{"formula": "Br2Cl2SeTl6", "sg": "C2/m", "xc": "r2SCAN+rVV10", "mean atoms-in-molecules (AIM) charge on Tl [e]": 0.60, "mean atoms-in-molecules (AIM) charge on Se [e]": -0.91, "mean atoms-in-molecules (AIM) charge on Br [e]": -0.65, "mean atoms-in-molecules (AIM) charge on Cl [e]": -0.70}
{"formula": "CsF2O2P", "sg": "Pnma", "xc": "r²SCAN", "mean atoms-in-molecules (AIM) charge on Cs [e]": 0.93, "mean atoms-in-molecules (AIM) charge on P [e]": 3.87, "mean atoms-in-molecules (AIM) charge on O [e]": -1.55, "mean atoms-in-molecules (AIM) charge on F [e]": -0.85}